Computed values

When C12H13F3N2O4 in #4 is calculated with r2SCAN+rVV10, the effective hole mass along a direction 15° from the a axis is 11 m0, the hole effective mass along b is 13 m0 and the hole effective mass at 15° from the c* axis is 19 m0.

When CaCeAc2P4 in #10 is calculated with r2SCAN+rVV10, the effective hole mass 3° away from the [101] direction is 0.45 m0, the hole effective mass along b is 0.72 m0 and the effective hole mass 3° away from the [10−1] direction is 2.1 m0.

We ran r2SCAN+rVV10 on CH3NH3C4H5O6 in P1 and found that its effective hole mass 7° away from the [101] direction is 4.1 m0, its effective hole mass 21° away from the [11−1] direction is 7.0 m0 and its hole effective mass at 18° from the normal to the ac plane is 29 m0.

We ran r2SCAN+rVV10 on Sr11Cd6Sb12 in #12 and found that its hole effective mass along b is 0.13 m0, its hole effective mass at 24° from the c* axis is 0.62 m0 and its effective hole mass 6° away from the [10−1] direction is 1.8 m0.

When KIF6 in R-3 is calculated with r2SCAN, the hole effective mass in the ab plane is 9.9 m0 and the effective hole mass along the crystallographic c axis is 4.0 m0.

We ran r2SCAN+rVV10 on InZrI6 in #5 and found that its hole effective mass along b is 1.1 m0, its hole eff. mass (a direction) is 1.5 m0 and its hole effective mass m_h* normal to the (001) plane is 26 m0.

We ran r2SCAN on Rb2CaV2O7 in #14 and found that its hole effective mass along b is 4.3 m0, its effective hole mass along a direction 5° from the a axis is 4.6 m0 and its hole effective mass at 5° from the c* axis is 15 m0.

When PbI2 in P63mc is calculated with r2SCAN+rVV10, the hole effective mass in the ab plane is 1.4 m0 and the effective hole mass along the crystallographic c axis is 0.81 m0.

When Cs2TiP2 in Ibam is calculated with r2SCAN+rVV10, the effective hole mass along the crystallographic c axis is 0.16 m0, the hole effective mass along b is 0.99 m0 and the hole eff. mass (a direction) is 2.6 m0.

When AgMo2SbO8 in #82 is calculated with r2SCAN, the hole effective mass in the ab plane is 1.7 m0 and the effective hole mass along the crystallographic c axis is 43 m0.

When Na3AcBi2Se6 in #12 is calculated with r2SCAN+rVV10, the hole effective mass along b is 0.70 m0, the hole effective mass at 7° from the a* axis is 0.76 m0 and the hole eff. mass (7° from c) is 1.6 m0.

We ran r2SCAN+rVV10 on CuMg2Cl6 in #12 and found that its hole effective mass along b is 0.68 m0 and its hole eff. mass (a direction) is 3.7 m0.